Calculated properties

At the DFT (r2SCAN) level, the Hf–Ti complex (HfIn–TiIn) in bixbyite In<sub>2</sub>O<sub>3</sub> [Ia-3] shows a minimum computed energy of the pair at 5.08 Å relative to the pair at its shortest separation (total charge +2) of 0.03 eV and a minimum computed energy of the pair at 5.13 Å relative to the pair at its shortest separation (total charge +2) of 0.04 eV. According to DFT (r2SCAN), C on Si's site next to F on O's site in α-quartz SiO2 [P3221] has a minimum computed energy of the pair at 3.53 Å relative to the pair at its shortest separation (total charge +1) of 2.18 eV and a minimum computed energy of the pair at 3.62 Å relative to the pair at its shortest separation (total charge +1) of 2.09 eV. According to DFT (r2SCAN), the Mg–O complex (MgIn–OP) in zinc blende InP has a minimum computed energy of the pair at 4.9 Å relative to the pair at its shortest separation (total charge 0) of 0.67 eV. According to DFT (r2SCAN), the Al–La complex (AlSi–LaZr) in O<sub>4</sub>SiZr [I4<sub>1</sub>/amd] has a minimum computed energy of the pair at 4.68 Å relative to the pair at its shortest separation (total charge -2) of -0.27 eV. According to DFT (r2SCAN), the Ca–Zn complex (CaGa–ZnGa) in beta-Ga<sub>2</sub>O<sub>3</sub> [C2/m] has a minimum computed energy of the pair at 4.47 Å relative to the pair at its shortest separation (total charge -2) of -0.05 eV. At the DFT (r2SCAN) level, the B–B complex (BC–BC) in 3C-CSi [F-43m] shows a minimum computed energy of the pair at 4.36 Å relative to the pair at its shortest separation (total charge -2) of -0.17 eV. At the DFT (r2SCAN) level, Si on Ge's site next to a vacancy of O in rutile GeO2 [P42/mnm] shows a minimum computed energy of the pair at 3.35 Å relative to the pair at its shortest separation (total charge +2) of 0.22 eV, a minimum computed energy of the pair at 3.45 Å relative to the pair at its shortest separation (total charge +2) of 0.33 eV, a minimum computed energy of the pair at 3.93 Å relative to the pair at its shortest separation (total charge +2) of 0.20 eV, a minimum computed energy of the pair at 4.33 Å relative to the pair at its shortest separation (total charge +2) of 0.23 eV and a minimum computed energy of the pair at 4.41 Å relative to the pair at its shortest separation (total charge +2) of 0.27 eV. According to DFT (r2SCAN), the P–P complex (PGe–PSi) in zinc blende Si<sub>0.5</sub>Ge<sub>0.5</sub> (ordered mixed crystal) (remark: P_Ge–P_Si(+2) can rearrange into a lower defect; P_Ge–P_Si can rearrange into a lower defect) has a minimum computed energy of the pair at 4.6 Å relative to the pair at its shortest separation (total charge +2) of -0.55 eV. According to DFT (r2SCAN), the K–vacancy complex (KSn–VSn) in α-OSn has a minimum computed energy of the pair at 4.94 Å relative to the pair at its shortest separation (total charge -3) of 0.14 eV.